First-principles data

Calculations on zircon-type ScVO4 in #141 with r2SCAN+rVV10 yield a maximum acousto-optic figure of merit M_2 for longitudinal waves of 1.73 10⁻¹⁵ s³/kg, a maximum Brillouin figure of merit n⁷p²/(ρv) of 214 10⁻⁹ m² s/kg, a pressure derivative of the average refractive index (dn/dP) of 1.44 10⁻³ per GPa and a highest photoelastic stress coefficient of 11.65 per TPa.
Calculations on Pd2ZnSi2 in C2/m with DFT-r2SCAN yield a calculated electronic band gap of 0.0 eV.
Calculations on TbCoSi3 in #107 with DFT-r2SCAN yield a shear modulus of 78.5 GPa, a Young modulus of 197 GPa, a lateral contraction ratio ν of 0.25, a mass density of 6.48 g/cm³, an incompressibility K of 132 GPa and a universal elastic anisotropy index of 0.02.
With DFT-r2SCAN, we obtain for SmNiGe in Pnma an optical absorption per unit volume of a small spherical particle in water between 400 and 700 nm of 14 μm²/μm³ and an optical absorption per unit volume of a small spherical particle in water between 700 and 1350 nm of 7.0 μm²/μm³.
Calculations on KCrUO6 in P21/c with r2SCAN+U yield an E above hull of 0.0 meV atom⁻¹ and a mass density of 5.03 g/cm³.
With r2SCAN+U, we obtain for HoCrO4 in I4122 a Curie point with 4f moments omitted of 45 K, a T_MF (4f moments excluded) of 64 K, a paramagnetic Curie temperature θ_p with 4f moments omitted of 64 K, a spin wave (SW) bandwidth W_SW of 63 meV, a magnon stiffness constant D of 97 meV Å² and an A_exch of 0.50 pJ/m.
Calculations on NiSe2 in P-3m1 with r2SCAN+rVV10 yield a B_0 of 62 GPa.
With DFT-r2SCAN, we obtain for Ba2In6Sn in #164 a N(E_F) of 0.41 per eV per atom.
With r2SCAN+rVV10 with HSE06 band edges, we obtain for a vacant Zn site in ordered Cd0.8Zn0.2Te in #160 a 300 K emission peak width (FWHM) for capture of a CBM electron by the -1 charge state of 0.32 eV.
With DFT-r2SCAN, we obtain for Pd6CuAl2 in #136 a palladium 4d density of states at the Fermi energy per eV per palladium atom of 0.29, a copper 3d density of states at the Fermi energy per eV per copper atom of 0.20 and an aluminum 3p density of states at the Fermi energy per eV per aluminum atom of 0.36.
Calculations on Fm-3m PbSe(100) on R-3c AlF3(01-12) with r2SCAN+rVV10 with HSE06 band edges yield a valence band lineup (PbSe measured from AlF3) of 8.98 eV.
Calculations on MgAl2O4(100) grown on Ge(100), lattice match 2 with r2SCAN+rVV10 yield a shortest film–substrate distance of 1.92 angstrom.
With r2SCAN+U, we obtain for NiIn2TiO6 in #146 a shear modulus of 75.2 GPa, a Young modulus of 198 GPa, a lateral contraction ratio ν of 0.31, a mass density of 6.34 g/cm³, an incompressibility K of 174 GPa and a universal elastic anisotropy index of 0.18.
Calculations on Na incorporated on the Sr sublattice in ordered SrMg2Sn0.5Ge1.5 in #21 (1-in-6 replacement) with DFT-r2SCAN yield a length of lattice vector a of 6.491 angstrom, a lattice parameter b of 6.478 angstrom, a cell length c of 11.58 angstrom, a mean distance between the dopant and its 16 nearest neighbours of 3.583 angstrom and a relative change in mean atomic volume of -0.245 %.
Calculations on the (010) surface of CeCoC2 in #9 (5.2 Å thick film) with DFT-HSE06 yield a calculated min. direct gap of 0.672 eV.
Calculations on Cu3Au-type HfPt3 with GW (G0W0 from PBEsol) yield an average DOS within approximately ±0.2 eV of the Fermi level of 0.048 states/eV per atom.
Calculations on Ba2CuZrN3 in Pnma with DFT-r2SCAN yield a ΔE_f of -0.9 eV per atom.
With DFT-r2SCAN, we obtain for CaPd3PtB in #191 a ⟨ε_2^inter⟩ (800–2500 nm) of 31.
With r2SCAN+U, we obtain for K2CoSi3O8 in P1 a number of electrons in occupied 3p states per K atom of 6.0, a DOS-weighted average of E − E_VBM over occupied K 3p states of -12.68 eV, a number of electrons in occupied 3d states per Co atom of 7.2, a DOS-weighted average of E − E_VBM over occupied Co 3d states of -2.36 eV, a number of electrons in occupied 3p states per Si atom of 0.9 and a DOS-weighted average of E − E_VBM over occupied Si 3p states of -5.78 eV.
Calculations on C incorporated on the O sublattice in La5O2NS4 in #12 (4i site, fractional coordinates 0.5, 0, 0.09, growth regime where this defect forms most readily) with r2SCAN with HSE06 band edges (remark: further charges may be stable) yield a defect formation energy with E_F halfway between the VBM and CBM of 3.36 eV.
With r2SCAN+U, we obtain for LiFePO4 in #62 a hole effective mass along the c axis of 16 m_e.
Calculations on PbCuCoF6 in #15 with r2SCAN+U yield a cell volume per atom of 15 Å3/atom.
With r2SCAN+U, we obtain for VSb2F8 in C2/c a spontaneous magnetization of 0.18 T.
With LAK, we obtain for Mg7Si4O14(OH)2 in #5 a B_0 of 149 GPa. Experimentally, Mg1.75SiH0.5O4 (alloy, wadsleyite, Imma) has a bulk modulus of 153 GPa (single crystal, hydrous; K0' fixed at 4, single-crystal X-ray diffraction).